Computed values

When the Sn 3d5/2 photoelectron line of SnGe₃O₈ (space group Immm, orthorhombic) is calculated with HSE06, the E_B referred to the valence-band maximum (VBM) is 481.20 eV.

When Ca₂SnO₂S₂ (space group C2/m, monoclinic) (absolute temperature 600 K) is calculated with r2SCAN, the median free path ℓ of the phonons that carry heat is 6.0 nm, the median group speed of heat-conducting phonon modes is 2.7 km s⁻¹ and the median phonon scattering time for heat-carrying modes is 2.2 ps.

When LiBaSbS₃ (space group Pbam, orthorhombic) is calculated with r²SCAN+rVV10 shifted to the HSE06 gap, the photon energy at which the direct absorption coefficient reaches 1 μm⁻¹ is 2.96 eV, the theoretical optical absorption onset relative to E_g is 0.24 eV, the photon energy at which the direct absorption coefficient reaches 10 μm⁻¹ is 3.34 eV, the 589 nm absorption coefficient due to k-conserving transitions is 0.00 per μm and the theoretical maximum power conversion efficiency of a 0.5 μm thick solar cell from direct absorption is 5.0 %.

When La₂ZnGa (space group P4/mmm, tetragonal) is calculated with r2SCAN, the first-neighbor distance r(La–Ga) is 3.25 Å and the first-neighbor distance r(La–Zn) is 3.28 Å.

We ran r²SCAN with HSE06 band edges on a zirconium dopant on a scandium site (Zr_Sc) in Sc₂S₃ (space group C2/m, monoclinic) (4g site at (0, 0.33, 0), under growth conditions most favorable to the defect) and found that its formation energy in the +1 charge state with the Fermi level at the valence band maximum is -1.61 eV and its formation energy in the 0 charge state with the Fermi level at the valence band maximum is 0.29 eV.

We ran r2SCAN on Ca3Au2Al3 (space group Pnma) and found that its first-neighbor distance r(Au–Al) is 2.59 Å, its first-neighbor distance r(Ca–Al) is 3.12 Å and its first-neighbor distance r(Ca–Au) is 3.17 Å.

When mobile electrons in HfRh₃B (space group Pm-3m, cubic) is calculated with HSE06+SOC, the absolute Seebeck coefficient S(T = 300 K) at doping level N = 1e+19 cm⁻³ is -148 uV/K and the absolute Seebeck coefficient S(T = 300 K) at doping level N = 1e+20 cm⁻³ is -51 uV/K.

When PuOBr (space group P4/nmm, tetragonal) is calculated with r²SCAN shifted to the HSE06 gap, the ordinary index n_o at 589 nm (E ⊥ c) is 2.20 and the refractive index for 589 nm light polarised parallel to the c-axis is 2.02.

When Pt (111)/TeO₃ (0001) is calculated with r²SCAN+rVV10, the smallest cross-interface atomic separation is 1.96 Å and the interfacial dipole is -2.64 eV.

When the (001) surface of Cu(NO₃)₂ (space group P4₁2₁2, tetragonal) is calculated with r²SCAN+U+rVV10, the surface energy is 0.1 J/m^2.

When the (01-15) surface of HgInAsSe (space group R3m, rhombohedral) is calculated with r²SCAN+rVV10, the surface energy is 0.6 J/m^2.

When Ag₂Au₈Bi (space group C2/m, monoclinic) is calculated with r2SCAN, the DOS at E_F is 0.26 per eV per atom.

We ran r2SCAN on Ca5Y (space group P4/mmm) and found that its maximum local spin magnetic moment μ_spin within a sphere is 0.55 μ_B.

When stannite Cu2CdSiTe4 (space group I-42m) (+1.5% biaxial strain in the (001) plane, other dimensions held) is calculated with B3LYP+SOC, the lowest Γ-point phonon frequency excluding acoustic modes (imaginary reported as negative) is 48.83 1/cm.

We ran r²SCAN+U on CuTi(PO₄)₂ (space group P2₁/m, monoclinic) and found that its magnetic moment per atom is 0.0 Bohr magnetons per atom.

When SnPtS2TeSe (space group C2/m) (+2.4% uniaxial strain along [010]) is calculated with rVV10, the theoretical band gap E_g is 0.0 eV.

We ran r²SCAN+rVV10 on MnGaSe₃ (space group Cmc2₁, orthorhombic) and found that its band center ε_4p − E_F of occupied Se states is -3.12 eV.

We ran r²SCAN+rVV10 shifted to the HSE06 gap on Na₃UGe₂Te₆ (space group C2/m, monoclinic) and found that its static index of refraction (electronic only) is 3.45, its high-frequency dielectric constant ε_∞ is 11.9, its index of refraction at 589 nm is 3.64, its long-wavelength Δn is 0.718, its birefringence (λ = 589 nm) is 0.866 and its photon energy at which the direct absorption coefficient reaches 1 μm⁻¹ is 1.03 eV.

When ZnCo₂O₄ (space group Fd-3m, cubic) is calculated with r²SCAN+rVV10, the a is 8.039 Å. In the lab, it shows a = 8.047 Å (spinel).

When mobile electrons in alpha-Y₂Si₂O₇ is calculated with r²SCAN+SOC, the absolute Seebeck coefficient S(T = 600 K) at doping level N = 1e+18 cm⁻³ is -533 uV/K, the absolute Seebeck coefficient S(T = 600 K) at doping level N = 1e+19 cm⁻³ is -337 uV/K and the absolute Seebeck coefficient S(T = 600 K) at doping level N = 1e+20 cm⁻³ is -156 uV/K.

We ran r²SCAN+U shifted to the HSE06 gap on SrCoAsO6 (space group P312) and found that its theoretical optical absorption onset relative to E_g is 0.13 eV, its photon energy at which the direct absorption coefficient reaches 10 μm⁻¹ is 2.44 eV, its 589 nm absorption coefficient due to k-conserving transitions is 0.00 per μm and its theoretical maximum power conversion efficiency of a 0.5 μm thick solar cell from direct absorption is 16.4 %.

We ran r²SCAN+rVV10 on KPbTaSe₄ (space group P2₁/m, monoclinic) and found that its convex hull distance ΔE_hull is 25 meV per atom, its cohesive energy of the solid is 4.26 eV/atom, its mass per unit volume is 5.72 g cm⁻³ and its formation energy per atom including spin-orbit coupling is -0.916 eV/atom.

We ran HSE06+SOC on hole carriers in LiGeBO₄ (space group I-4, tetragonal) and found that its absolute Seebeck coefficient S(T = 900 K) at doping level N = 1e+18 cm⁻³ is 915 uV/K, its absolute Seebeck coefficient S(T = 900 K) at doping level N = 1e+19 cm⁻³ is 716 uV/K, its absolute Seebeck coefficient S(T = 900 K) at doping level N = 1e+20 cm⁻³ is 518 uV/K and its absolute Seebeck coefficient S(T = 900 K) at doping level N = 1e+21 cm⁻³ is 319 uV/K.

We ran r2SCAN on Sc2IrCd (space group P4/mmm) and found that its magnetic moment per atom is 0.0 Bohr magnetons per atom.

When Au (111)/YF₃ (010) is calculated with r²SCAN+rVV10 (remark: this method failed a lab check: work of separation), the work per unit area to separate the interface into two free surfaces is 0.38 J/m^2.

When CaCdF₄ (space group P4/mmm, tetragonal) is calculated with r2SCAN, the zz component of the Ca electric-field-gradient tensor in its principal axis system is -0.129 ×10²¹ V/m², the asymmetry parameter of the electric field gradient at Ca is 0.00, the Ca NQCC (absolute value) is 0.127 MHz, the highest ν_NQR(Ca) is 0.027 MHz, the zz component of the Cd electric-field-gradient tensor in its principal axis system is 0.24 ×10²¹ V/m² and the asymmetry parameter of the electric field gradient at Cd is 0.00.

We ran r2SCAN on the 237Np Mössbauer spectrum of BaNiNpS3 (space group Cmcm) and found that its δ_IS (Np, rel. to NpAl₂) is 8 mm/s.

When LaMg₆Ag₂ (space group P4/mmm, tetragonal) is calculated with r2SCAN (remark: metallic, and in good metals electrons carry most of the heat), the K/G is 2.96, the speed of sound (longitudinal) is 4.18 km s⁻¹, the transverse sound velocity is 2.02 km s⁻¹, the average speed of sound is 2.27 km s⁻¹, the T_Debye is 236 K and the amorphous limit of the lattice thermal conductivity is 0.56 W/m-K.

We ran PBEsol on CaMg2S3 (space group C2/m) and found that its isotropic aggregate V_P is 7.037 km s⁻¹, its aggregate shear-wave velocity V_S is 4.157 km s⁻¹ and its Debye temperature from elastic constants is 513.6 K.

We ran r²SCAN+rVV10 on CaIn₂Bi₃ (space group C2/c, monoclinic) and found that its zz component of the Ca electric-field-gradient tensor in its principal axis system is -1.04 ×10²¹ V/m², its asymmetry parameter of the electric field gradient at Ca is 0.78, its Ca NQCC (absolute value) is 1.02 MHz, its highest ν_NQR(Ca) is 0.205 MHz, its zz component of the In electric-field-gradient tensor in its principal axis system is 2.89 ×10²¹ V/m² and its asymmetry parameter of the electric field gradient at In is 0.64.

We ran HSE06 on MgMnGe2O6 (space group C2/c) and found that its magnitude of the largest Mn magnetic moment within atomic spheres is 4.22 μ_B.

We ran BLYP on Sr₂CdZnO₂Se₂ (space group P3m1, trigonal) and found that its m_e* is 0.19 m_e.